Simulation summary

With r²SCAN with HSE06 band edges, we obtain for a barium vacancy (V_Ba) in Ba4B2ON4 (Cmce) (on the 8f position with (x, y, z) = (0, 0.19, 0.31)) a number of unpaired spins in charge state +4 of 0.00, a number of unpaired spins in charge state +3 of 1, a number of unpaired spins in charge state +1 of 1, a number of unpaired spins in charge state 0 of 0.00 and a number of unpaired spins in charge state -2 of 0.00.